Simulation summary

- pyrite-type SiAs2 (Pa-3), holes: r2SCAN with spin–orbit coupling (remark: The undoped crystal's own electrons and holes change the coefficient by 10 μV/K or more up to 10²¹ per cm³ at 300 K, up to 10²¹ at 600 K and up to 10²¹ at 900 K, and the second set's often at heavier doping and lower temperature too. Those values hang on the overlap, and on giving electrons and holes the same relaxation time. r2SCAN can close a real gap. HSE06 gives these bands no gap) highest power factor over relaxation time (300 K) 0.59 ×10¹⁰ W/(m K² s), highest power factor over relaxation time (600 K) 1.8 ×10¹⁰ W/(m K² s), highest power factor over relaxation time (900 K) 2.8 ×10¹⁰ W/(m K² s)
- AsPO5 (P2_12_12_1), hole carriers: r2SCAN with spin–orbit coupling (remark: The holes are so heavy that they may hop rather than move in bands, which the calculation assumes) highest power factor over relaxation time (300 K) 12 ×10¹⁰ W/(m K² s), highest power factor over relaxation time (600 K) 17 ×10¹⁰ W/(m K² s), highest power factor over relaxation time (900 K) 19 ×10¹⁰ W/(m K² s)
- MoSeS (molybdenum sulfide selenide) (P-6m2), hole carriers: HSE06 with spin–orbit coupling highest power factor over relaxation time (300 K) 7.5 ×10¹⁰ W/(m K² s), highest power factor over relaxation time (600 K) 17 ×10¹⁰ W/(m K² s), highest power factor over relaxation time (900 K) 30 ×10¹⁰ W/(m K² s)
- LuScO3 (P63/mmc), holes: r2SCAN with spin–orbit coupling highest power factor over relaxation time (300 K) 13 ×10¹⁰ W/(m K² s), highest power factor over relaxation time (600 K) 30 ×10¹⁰ W/(m K² s), highest power factor over relaxation time (900 K) 37 ×10¹⁰ W/(m K² s)
- Bi2O2(TeO3) (Aem2), conduction electrons: HSE06 with spin–orbit coupling highest power factor over relaxation time (300 K) 4.4 ×10¹⁰ W/(m K² s), highest power factor over relaxation time (600 K) 9.3 ×10¹⁰ W/(m K² s), highest power factor over relaxation time (900 K) 13 ×10¹⁰ W/(m K² s)
- BaAgAs (P6_3/mmc), hole carriers: r2SCAN with spin–orbit coupling (remark: The undoped crystal's own electrons and holes change the coefficient by 10 μV/K or more up to 10¹⁸ per cm³ at 600 K and up to 10¹⁹ at 900 K, and the second set's often at heavier doping and lower temperature too. Those values hang on the gap, and on giving electrons and holes the same relaxation time. r2SCAN usually makes a gap too narrow. HSE06 gives these bands a gap of 0.65 eV) highest power factor over relaxation time (300 K) 4.4 ×10¹⁰ W/(m K² s), highest power factor over relaxation time (600 K) 13 ×10¹⁰ W/(m K² s), highest power factor over relaxation time (900 K) 23 ×10¹⁰ W/(m K² s)
- ZnAl2B28 (P1), conduction electrons: r2SCAN with spin–orbit coupling (remark: The undoped crystal's own electrons and holes change the coefficient by 10 μV/K or more up to 10¹⁹ per cm³ at 900 K, and the second set's often at heavier doping and lower temperature too. Those values hang on the gap, and on giving electrons and holes the same relaxation time. r2SCAN usually makes a gap too narrow. HSE06 gives these bands a gap of 1.27 eV) highest power factor over relaxation time (300 K) 9.5 ×10¹⁰ W/(m K² s), highest power factor over relaxation time (600 K) 18 ×10¹⁰ W/(m K² s), highest power factor over relaxation time (900 K) 21 ×10¹⁰ W/(m K² s)
- LaNbO4 (lanthanum niobate) (I4_1/a), conduction electrons: r2SCAN with spin–orbit coupling highest power factor over relaxation time (300 K) 20 ×10¹⁰ W/(m K² s), highest power factor over relaxation time (600 K) 31 ×10¹⁰ W/(m K² s), highest power factor over relaxation time (900 K) 31 ×10¹⁰ W/(m K² s)
- zinc-blende magnesium selenide, hole carriers: r2SCAN with spin–orbit coupling highest power factor over relaxation time (with a coefficient of at least 100 microvolt per K, 300 K) 12 ×10¹⁰ W/(m K² s)
- Sr4PtTi3O12 (P4/m), conduction electrons: r2SCAN with spin–orbit coupling highest power factor over relaxation time (with a coefficient of at least 100 microvolt per K, 300 K) 7.2 ×10¹⁰ W/(m K² s), highest power factor over relaxation time (with a coefficient of at least 100 microvolt per K, 600 K) 15 ×10¹⁰ W/(m K² s)
- PtGeS (Pca2_1), conduction electrons: r2SCAN with spin–orbit coupling (remark: The undoped crystal's own electrons and holes change the coefficient by 10 μV/K or more up to 10¹⁸ per cm³ at 900 K, and the second set's often at heavier doping and lower temperature too. Those values hang on the gap, and on giving electrons and holes the same relaxation time. r2SCAN usually makes a gap too narrow. HSE06 gives these bands a gap of 1.39 eV) highest power factor over relaxation time (with a coefficient of at least 100 microvolt per K, 600 K) 27 ×10¹⁰ W/(m K² s)
- zinc-blende aluminum antimonide, conduction electrons: r2SCAN with spin–orbit coupling highest power factor over relaxation time (with a coefficient of at least 100 microvolt per K, 300 K) 15 ×10¹⁰ W/(m K² s)
- Pb2OF2 (P4_2/nmc), conduction electrons: HSE06 with spin–orbit coupling highest power factor over relaxation time (300 K) 3.2 ×10¹⁰ W/(m K² s), highest power factor over relaxation time (600 K) 8.9 ×10¹⁰ W/(m K² s), highest power factor over relaxation time (900 K) 15 ×10¹⁰ W/(m K² s)
- YSc3O6 (P21/m), holes: r2SCAN with spin–orbit coupling highest power factor over relaxation time (300 K) 6.2 ×10¹⁰ W/(m K² s), highest power factor over relaxation time (600 K) 11 ×10¹⁰ W/(m K² s), highest power factor over relaxation time (900 K) 14 ×10¹⁰ W/(m K² s)
- La2Ti2O5S2 (I4/mmm), conduction electrons: HSE06 with spin–orbit coupling highest power factor over relaxation time (300 K) 9.4 ×10¹⁰ W/(m K² s), highest power factor over relaxation time (600 K) 19 ×10¹⁰ W/(m K² s), highest power factor over relaxation time (900 K) 27 ×10¹⁰ W/(m K² s)
- Na2CaP2O7 (sodium calcium pyrophosphate) (P-1), hole carriers: HSE06 with spin–orbit coupling (remark: The holes are so heavy that they may hop rather than move in bands, which the calculation assumes) highest power factor over relaxation time (300 K) 7.4 ×10¹⁰ W/(m K² s), highest power factor over relaxation time (600 K) 6.8 ×10¹⁰ W/(m K² s), highest power factor over relaxation time (900 K) 6.3 ×10¹⁰ W/(m K² s)
- Sr2MgBiP (Cmc21), holes: r2SCAN with spin–orbit coupling (remark: The undoped crystal's own electrons and holes change the coefficient by 10 μV/K or more up to 10¹⁸ per cm³ at 900 K, and the second set's often at heavier doping and lower temperature too. Those values hang on the gap, and on giving electrons and holes the same relaxation time. r2SCAN usually makes a gap too narrow. HSE06 gives these bands a gap of 0.95 eV) highest power factor over relaxation time (300 K) 3.1 ×10¹⁰ W/(m K² s), highest power factor over relaxation time (600 K) 11 ×10¹⁰ W/(m K² s), highest power factor over relaxation time (900 K) 20 ×10¹⁰ W/(m K² s)
- InAsSe3 (Cmc2_1), conduction electrons: HSE06 with spin–orbit coupling highest power factor over relaxation time (300 K) 10 ×10¹⁰ W/(m K² s), highest power factor over relaxation time (600 K) 34 ×10¹⁰ W/(m K² s), highest power factor over relaxation time (900 K) 62 ×10¹⁰ W/(m K² s)
- Ruddlesden–Popper Li2La2Ti3O10, conduction electrons: HSE06 with spin–orbit coupling highest power factor over relaxation time (with a coefficient of at least 100 microvolt per K, 600 K) 8.6 ×10¹⁰ W/(m K² s), highest power factor over relaxation time (with a coefficient of at least 100 microvolt per K, 900 K) 13 ×10¹⁰ W/(m K² s)
- Ag2InGaO4 (P-3m1), holes: r2SCAN with spin–orbit coupling (remark: The undoped crystal's own electrons and holes change the coefficient by 10 μV/K or more up to 10¹⁸ per cm³ at 600 K and up to 10¹⁹ at 900 K, and the second set's often at heavier doping and lower temperature too. Those values, of which some even have their sign reversed, hang on the gap, and on giving electrons and holes the same relaxation time. r2SCAN usually makes a gap too narrow. HSE06 gives these bands a gap of 1.74 eV) highest power factor over relaxation time (300 K) 47 ×10¹⁰ W/(m K² s), highest power factor over relaxation time (600 K) 79 ×10¹⁰ W/(m K² s), highest power factor over relaxation time (900 K) 99 ×10¹⁰ W/(m K² s)
- CuC2NH2Br (P-1), conduction electrons: r2SCAN with spin–orbit coupling (remark: The undoped crystal's own electrons and holes change the coefficient by 10 μV/K or more up to 10¹⁹ per cm³ at 900 K, and the second set's often at heavier doping and lower temperature too. Those values hang on the gap, and on giving electrons and holes the same relaxation time. r2SCAN usually makes a gap too narrow. HSE06 gives these bands a gap of 2.04 eV) highest power factor over relaxation time (300 K) 10 ×10¹⁰ W/(m K² s), highest power factor over relaxation time (600 K) 14 ×10¹⁰ W/(m K² s), highest power factor over relaxation time (900 K) 14 ×10¹⁰ W/(m K² s)
- chalcopyrite lithium aluminum telluride, conduction electrons: r2SCAN with spin–orbit coupling highest power factor over relaxation time (with a coefficient of at least 100 microvolt per K, 300 K) 9.1 ×10¹⁰ W/(m K² s), highest power factor over relaxation time (with a coefficient of at least 100 microvolt per K, 600 K) 37 ×10¹⁰ W/(m K² s)
- Cu2HgSiSe4 (I-42m), hole carriers: r2SCAN with spin–orbit coupling (remark: The undoped crystal's own electrons and holes change the coefficient by 10 μV/K or more up to 10¹⁸ per cm³ at 300 K, up to 10¹⁹ at 600 K and up to 10²⁰ at 900 K, and the second set's often at heavier doping and lower temperature too. Those values, of which some even have their sign reversed, hang on the gap, and on giving electrons and holes the same relaxation time. r2SCAN usually makes a gap too narrow. HSE06 gives these bands a gap of 0.88 eV) highest power factor over relaxation time (300 K) 16 ×10¹⁰ W/(m K² s), highest power factor over relaxation time (600 K) 51 ×10¹⁰ W/(m K² s), highest power factor over relaxation time (900 K) 76 ×10¹⁰ W/(m K² s)
- KBrF4 (potassium tetrafluorobromate(III)) (I4/mcm), conduction electrons: HSE06 with spin–orbit coupling highest power factor over relaxation time (300 K) 4.2 ×10¹⁰ W/(m K² s), highest power factor over relaxation time (600 K) 9.9 ×10¹⁰ W/(m K² s), highest power factor over relaxation time (900 K) 13 ×10¹⁰ W/(m K² s)
- ordered AgIn0.5Ga0.5Te2 (I-4), conduction electrons: HSE06 with spin–orbit coupling highest power factor over relaxation time (with a coefficient of at least 100 microvolt per K, 600 K) 3.1 ×10¹⁰ W/(m K² s), highest power factor over relaxation time (with a coefficient of at least 100 microvolt per K, 900 K) 6.5 ×10¹⁰ W/(m K² s)
- Al2GeS (I-42d), hole carriers: r2SCAN with spin–orbit coupling highest power factor over relaxation time (300 K) 33 ×10¹⁰ W/(m K² s), highest power factor over relaxation time (600 K) 71 ×10¹⁰ W/(m K² s), highest power factor over relaxation time (900 K) 91 ×10¹⁰ W/(m K² s)
- PtSnS4 (P2/m), hole carriers: r2SCAN with spin–orbit coupling (remark: The undoped crystal's own electrons and holes change the coefficient by 10 μV/K or more up to 10¹⁸ per cm³ at 900 K, and the second set's often at heavier doping and lower temperature too. Those values hang on the gap, and on giving electrons and holes the same relaxation time. r2SCAN usually makes a gap too narrow. HSE06 gives these bands a gap of 1.82 eV) highest power factor over relaxation time (300 K) 9.6 ×10¹⁰ W/(m K² s), highest power factor over relaxation time (600 K) 26 ×10¹⁰ W/(m K² s), highest power factor over relaxation time (900 K) 44 ×10¹⁰ W/(m K² s)
- BiRuTe (P2_1/c), conduction electrons: r2SCAN with spin–orbit coupling (remark: The undoped crystal's own electrons and holes change the coefficient by 10 μV/K or more up to 10¹⁹ per cm³ at 600 K and up to 10²⁰ at 900 K, and the second set's often at heavier doping and lower temperature too. Those values hang on the gap, and on giving electrons and holes the same relaxation time. r2SCAN usually makes a gap too narrow. HSE06 gives these bands a gap of 0.76 eV) highest power factor over relaxation time (300 K) 11 ×10¹⁰ W/(m K² s), highest power factor over relaxation time (600 K) 31 ×10¹⁰ W/(m K² s), highest power factor over relaxation time (900 K) 50 ×10¹⁰ W/(m K² s)
- Sr3SeS2 (P-3m1), hole carriers: HSE06 with spin–orbit coupling highest power factor over relaxation time (300 K) 4.9 ×10¹⁰ W/(m K² s), highest power factor over relaxation time (600 K) 13 ×10¹⁰ W/(m K² s), highest power factor over relaxation time (900 K) 24 ×10¹⁰ W/(m K² s)
- Mg3BiN (Pm-3m), holes: r2SCAN with spin–orbit coupling (remark: The undoped crystal's own electrons and holes change the coefficient by 10 μV/K or more up to 10¹⁸ per cm³ at 900 K, and the second set's often at heavier doping and lower temperature too. Those values hang on the gap, and on giving electrons and holes the same relaxation time. r2SCAN usually makes a gap too narrow. HSE06 gives these bands a gap of 0.80 eV) highest power factor over relaxation time (with a coefficient of at least 100 microvolt per K, 900 K) 21 ×10¹⁰ W/(m K² s)
- Sr2Cu2ZrS5 (C2/m), hole carriers: r2SCAN with spin–orbit coupling (remark: The undoped crystal's own electrons and holes change the coefficient by 10 μV/K or more up to 10¹⁸ per cm³ at 300 K, up to 10¹⁹ at 600 K and up to 10²⁰ at 900 K, and the second set's often at heavier doping and lower temperature too. Those values, of which some even have their sign reversed, hang on the gap, and on giving electrons and holes the same relaxation time. r2SCAN usually makes a gap too narrow. HSE06 gives these bands a gap of 0.91 eV) highest power factor over relaxation time (with a coefficient of at least 100 microvolt per K, 300 K) 6.5 ×10¹⁰ W/(m K² s)
- CaAgSeF (P4/nmm), hole carriers: r2SCAN with spin–orbit coupling highest power factor over relaxation time (with a coefficient of at least 100 microvolt per K, 300 K) 15 ×10¹⁰ W/(m K² s)